[DFT-PBE] rhombohedral GeSiCSn (space group R3m): cell volume (hexagonal axes) = 228.7 Å³, number of atoms in the cell = 12, volume per atom = 19.06 Å³